tetragonal AgAl2LiTe4 (I-4, no. 82)
functional: r2SCAN+rVV10
bulk modulus B0: 40 GPa

tetragonal Au12Ca (I4/mmm, no. 139)
functional: r2SCAN
bulk modulus B0: 124 GPa